ZrCuZn (P6_3/mmc, no. 194) / DFT-r2SCAN / unscreened free-carrier plasma energy ħω_p: 4.86 eV / minimum Drude plasma frequency over polarization directions: 3.11 eV / position of the lowest plasmon resonance: 14.71 eV / plasmonic figure of merit −ε′/ε″ at 633 nm: 0.25 / solar absorptance at zero transmittance: 38 % / daylight transmittance of a 10 nm film: 19 %
Cu3Ag (P-1, no. 2) / DFT-r2SCAN / imaginary part of the interband dielectric function at 3 eV: 6.0 / imaginary part of the interband dielectric function at 5 eV: 4.9